Computed values

Ba5(BO3)3Br [C2221, No. 20], gap: HSE06, wavelength: 589, thickness: 500 by r2SCAN -> computed E_P at the smallest direct gap 0.02 eV